First-principles data

| compound | symmetry | method | formation energy [eV per atom] |
|---|---|---|---|
| Ti<sub>6</sub>CSb | R-3, no. 148 | TM | -0.47 |
| Sn<sub>8</sub>Si<sub>4</sub>TeSe<sub>5</sub>S<sub>10</sub> | P1, no. 1 | r2SCAN+rVV10 | -0.55 |
| TiIrGa | P6<sub>3</sub>/mmc, no. 194 | MACE-MPA-0 (machine-learned potential) | -0.68 |
| La<sub>2</sub>MgSnC | P4/mmm, no. 123 | r2SCAN | -0.50 |